Ni18AlO38 (P-3) (double counting: following, bands: r2scan, kelvin: 600) was studied in r2SCAN+DMFT at 600 K, where its magnetic ions' share of the states at the poorer edge of the gap by DMFT, taken as 0 if there is no gap or a wide band sets it equals 0.00 %.